With r²SCAN+U, we obtain for Li2Fe2NpO6 (C2/m) an electron mass (at 3° from the normal to the ab plane) of 8.8 m_e, an electron mass (along b) of 13 m_e and an electron mass (at 3° from a) of 20 m_e.

Calculations on BaAg2F8 (I-4) with r2SCAN yield a strongest infrared line of 579 cm-1, a strongest infrared line's intensity of 840 km/mol, a total infrared intensity of 1827 km/mol and a highest polar longitudinal frequency of 637 cm-1.

Calculations on CuZnAs2O7 (P2_1/c) with r²SCAN shifted to the HSE06 gap yield a refractive index at long wavelengths of 1.79, an electronic permittivity of 3.21, a refractive index at 589 nm of 1.82, a birefringence at long wavelengths of 0.111, a birefringence at 589 nm of 0.123 and a Abbe number of 40.

Calculations on WRh2Co (Cmcm) with AM05 yield a density of states within about 0.2 eV of the Fermi level of 0.873 states/eV per atom.

Calculations on Zr24IrO47 (P1) with r2SCAN yield a net moment of 0.00 μB/atom.

With r²SCAN shifted to the HSE06 gap, we obtain for BaCr2AsO10 (P-1) an onset of direct absorption at 1 per μm of 4.12 eV, a computed onset above band gap of 0.04 eV, an onset of direct absorption at 10 per μm of 4.35 eV, a direct absorption at 589 nm of 0.00 per μm and an efficiency of an ideal solar cell 0.5 μm thick by direct absorption of 0.0 %.

With mBJ, we obtain for Cs2MnF4 (Fmmm) a net moment of 0.00 μB/atom.

Calculations on RbPbIO6 (P6_322) with r2SCAN yield a strongest Raman line of 563 cm-1, a strongest Raman line percent of area of 63, a strongest Raman line efficiency of 490 ×10⁻⁹ per cm per sr, a total Raman efficiency of 780 ×10⁻⁹ per cm per sr and a mean electronic permittivity of 3.20.